Calculated properties

Q: What does DFT (r2SCAN) give for Sn$_{2}$Si$_{2}$CGe$_{3}$ (Amm2) (at 4 gigapascals)?
A: The longest Ge bond length in the first coordination shell is 2.562 angstrom and the relative volume change is -4.613 %.